Simulation summary

| Compound | Space group | Method | Remark | Result | lab value |
|---|---|---|---|---|---|
| NpO2(IO3)2 | P21/c | r2SCAN+rVV10 | - | energy above the hull (EAH) 0.0 meV/atom; cohesive energy of the solid 4.09 eV/atom; crystallographic density D_x 6.03 g/cm³; SOC-corrected formation energy -1.302 eV/atom | - |
| IrAsSe | Pca2_1, no. 29 | DFT (r2SCAN) | - | energy above the hull (EAH) 0.0 meV/atom; cohesive energy of the solid 4.79 eV/atom; crystallographic density D_x 10.78 g/cm³; SOC-corrected formation energy -0.607 eV/atom | IrAsSe (pyrite type, Pa-3): density = 10.97 g/cm³ (298 K, X-ray density) |
| Sn(OH)Cl3·3H2O | P2_1/c, no. 14 | r2SCAN+rVV10 | - | energy above the hull (EAH) 4 meV/atom; cohesive energy of the solid 3.53 eV/atom; crystallographic density D_x 2.66 g/cm³; SOC-corrected formation energy -1.183 eV/atom | - |
| K2AcNpS4 | P2/m, no. 10 | r2SCAN+rVV10 | - | energy above the hull (EAH) 11 meV/atom; cohesive energy of the solid 4.92 eV/atom; crystallographic density D_x 4.81 g/cm³; SOC-corrected formation energy -2.028 eV/atom | - |
| RbCeScCl6 | C2/c, no. 15 | r2SCAN+U | - | energy above the hull (EAH) 42 meV/atom; crystallographic density D_x 2.63 g/cm³ | - |
| Ca4CeN4 | C2/m, no. 12 | DFT (r2SCAN) | - | energy above the hull (EAH) 40 meV/atom; cohesive energy of the solid 4.66 eV/atom; crystallographic density D_x 3.69 g/cm³ | - |
| Tb(SeO3)F | P21/m | DFT (r2SCAN) | 4f levels left out | energy above the hull (EAH) 15 meV/atom; crystallographic density D_x 4.98 g/cm³ | - |
| SrCuInS3 | Cmcm, no. 63 | DFT (r2SCAN) | - | energy above the hull (EAH) 79 meV/atom; cohesive energy of the solid 3.99 eV/atom; crystallographic density D_x 4.81 g/cm³ | - |